Simulation summary

Within r²SCAN, CrTiSi3C5 in P3m1 (-0.5% biaxial strain in the (0001) plane) is found to have a lowest optical phonon at the zone centre (negative if imaginary) of 85.85 cm⁻¹.

MoIr6Sc17O36 in P1 was studied in r²SCAN (remark: the magnetic order is undecided), where its magnetic moment equals 0.05 μB per atom.

Within r²SCAN+rVV10 with HSE06 band edges, In(110) deposited on monoclinic HfO2(11-1), coincidence cell 2 (remark: this method failed a lab check: a barrier's change between two metals on one substrate) is found to have an electron barrier of 1.79 eV and a hole barrier of 3.88 eV.

The (010) surface of epsilon-vanadyl phosphate in Cc (outermost layer a half layer of O, subsurface V) was studied in r²SCAN, where its filled surface states above valence top equals 0.41 eV and its tensile surface stress averaged over directions equals -0.6 N/m.

Within r²SCAN, ZnCuYCa in P4mm is found to have an absorption of a small sphere in water (400 to 700 nm) of 28 μm²/μm³ and an absorption of a small sphere in water (700 to 1350 nm) of 6.3 μm²/μm³.

ZrSi2(010) deposited on NaCl(100) was studied in r²SCAN+rVV10 with HSE06 band edges (remark: this method failed a lab check: a barrier's change between two metals on one substrate), where its electron barrier equals 1.46 eV and its hole barrier equals 5.23 eV.

Within r²SCAN, Sn2Ga3Ca3O12 in Ia-3d is found to have a calculated band gap of 0.00 eV.

Co30Er6P19 in P-6 was studied in r²SCAN, where its formation energy equals -0.78 eV per atom.

Al2MnI4Br4 in C2/m was studied in r²SCAN+U+rVV10, where its electron effective mass equals 1.20 electron masses.

Within r²SCAN, InTaO4 in Cmmm is found to have a strongest infrared line of 260 cm-1, a strongest infrared line's intensity of 2197 km/mol, a total infrared intensity of 7365 km/mol and a highest polar longitudinal frequency of 813 cm-1.

CoFeVGe in P4mm was studied in TM, where its formation energy equals -0.24 eV per atom.

Rb2BrClF8 in Immm was studied in r²SCAN, where its field gradient Vzz (Rb) equals -2.32 ×10²¹ V/m², its field gradient's asymmetry (Rb) equals 0.44, its quadrupole coupling size (Rb) equals 7.48 MHz, its highest NQR line (Rb) equals 3.86 MHz, its field gradient Vzz (Br) equals -157 ×10²¹ V/m² and its field gradient's asymmetry (Br) equals 0.01.